Simulation summary

[r²SCAN+rVV10] Rb₂CuCl₄ (Cmce), evaluated at temperature T = 300 K: median mean free path of heat-carrying phonons = 12 nm, median speed of heat-carrying phonons = 1.9 km s⁻¹, median τ_ph (heat carriers) = 6.3 ps
[PBEsol+D3(BJ)] KRbMg₂Bi₂ (P4mm): calculated VBM–CBM gap = 0.4 eV
[r²SCAN+rVV10 with HSE06 band edges] MgCdTe2 (Pmc21), Li on Mg's site, in the growth that favours it most: formation energy (E_F = E_g/2) = 0.18 eV
[DFT (r2SCAN)] Sc₃Ni₂Si₄ (Pnma): D(E_F) = 0.37 per eV per atom
[r²SCAN+U+rVV10] K₃NaVBr₆ (R3̄m): hull distance = 53 meV per atom, ρ_calc = 3.10 g/cc
[DFT (r2SCAN)] Hf2MnGa (P4/mmm): mean interband ε″ (800–2500 nm) = 18
[r²SCAN+U] CoF2 (Fm-3m), (110) surface, ending in CoF2 over CoF2, from the bulk band edges: surface electron affinity = 2.2 eV
[hybrid DFT (HSE06)] BaMnIrO₆ (P312): optical permittivity ε_opt = 5.74, n = 2.40, optical anisotropy Δn = 0.694, sub-bandgap reflectance = 0.169, electronic part of the polarisability (α_el) = 19.0 Å³ per formula unit
[DFT (r2SCAN)] HfZr₂Ni₄Sb₄ (I4̄2m), evaluated at temperature T = 300 K: frequency below which phonons contribute 50% of κ_L = 54 cm-1, frequency below which phonons contribute 90% of κ_L = 144 cm-1
[DFT (r2SCAN)] HfPd₇As₂ (I4/mmm): partial DOS of Hf 5d states at E_F per eV and Hf atom = 0.27, partial DOS of Pd 4d states at E_F per eV and Pd atom = 0.32, partial DOS of As 4s states at E_F per eV and As atom = 0.056, partial DOS of As 4p states at E_F per eV and As atom = 0.67
[DFT (r2SCAN)] YMgRh₄Sb₂ (R3̄m): principal EFG component V_zz at the Y site = -3.18 ×10²¹ V/m², η of the EFG at Y = 0.00, principal EFG component V_zz at the Mg site = -0.92 ×10²¹ V/m², η of the EFG at Mg = 0.00, magnitude of C_Q(Mg) = 4.40 MHz, frequency of the uppermost Mg NQR line = 1.32 MHz
[DFT (r2SCAN)] BaSr₂MoN₄ (Pmn2₁): K_0 = 72 GPa
[r²SCAN shifted to the HSE06 gap] TmYO₂(OH)₂ (Pm) (remark: 4f levels left out): direct optical absorption onset E_onset at 1 μm⁻¹ = 6.28 eV, calculated absorption onset energy minus bandgap = 0.52 eV, direct optical absorption onset E_onset at 10 μm⁻¹ = 6.67 eV, direct absorption coefficient at 589 nm = 0.00 per μm, ideal solar cell efficiency η (thickness L = 0.5 μm, direct absorption) = 0.0 %
[DFT (r2SCAN)] ordered Hf₀.₂₅Zr₀.₇₅Ga (Cm): lowest zone-center optical phonon frequency (negative if imaginary) = 74.06 cm-1
[PET-OMat-S (machine-learned potential)] HfNi2B2 (I4/mmm): K_0 = 236 GPa
[r²SCAN+rVV10] PdSiSe₃ (C2/m), evaluated at temperature T = 300 K: median mean free path of heat-carrying phonons = 41 nm, median speed of heat-carrying phonons = 2.1 km s⁻¹, median τ_ph (heat carriers) = 18 ps